{"formula": "Y2TiAlC", "sg": "P4/mmm", "xc": "LDA", "remark": "doubtful: the cell and its end members may not have kept one structure", "energy relative to the composition-weighted average of Y3AlC and Ti3AlC in their Pm-3m forms [meV per atom]": 93.82}